Computed values

Within HSE06, the point defect S$_{\mathrm{i}}$ in tetragonal ordered Cd$_{0.5}$Zn$_{0.5}$S in P$\bar{4}$m2, tetragonal is found to have a transition level ε(+1/0) measured from the VBM of 0.50 eV and a donor ionization energy (+1/0) of 2.04 eV.
orthorhombic Fe$_{14}$AlGe in Cmmm, orthorhombic (double counting: fixed, kelvin: 600) was studied in r2SCAN+DMFT at 600 K with a fixed double counting, paramagnetic, where its paramagnetic DMFT band gap equals 0.0 eV, its largest long-time local moment (z component, paramagnetic DMFT) equals 2.15 μB and its maximum instantaneous local moment along a single axis (DMFT) equals 2.51 μB.
triclinic Sr$_{3}$Fe$_{3}$N$_{5}$ in P$\bar{1}$, triclinic was studied in r2SCAN, where its elastic modulus c$_{45}$ equals -0.2 GPa, its elastic modulus c$_{46}$ equals -11.3 GPa and its elastic modulus c$_{56}$ equals -9.2 GPa.
Within r2SCAN, the (110) cubic BaScO$_{3}$ surface in Pm$\bar{3}$m, cubic (outermost layer half a plane of O, subsurface BaScO) is found to have a displacement of surface oxygen atoms away from the middle of the slab of -0.45 Å.
Within r2SCAN, tetragonal TaNb$_{4}$Sb$_{4}$ in I4/m, tetragonal is found to have a Bader partial charge averaged over Ta sites of 0.33 e, a Bader partial charge averaged over Nb sites of 0.70 e and a Bader partial charge averaged over Sb sites of -0.78 e.
Within r2SCAN, hexagonal CaLaNi$_{6}$Pt$_{2}$B$_{2}$ in P6/mmm, hexagonal is found to have a formation enthalpy of -0.55 eV/atom.
monoclinic Ag$_{2}$CrInO$_{4}$ in C2/m, monoclinic was studied in rev-vdW-DF2+U (remark: not the ground state), where its highest spin magnetic moment among all atomic sites equals 2.976 μB.
Within r2SCAN, orthorhombic V$_{2}$Al in Fmmm, orthorhombic is found to have an atomic volume of 13.9 Å^3/atom.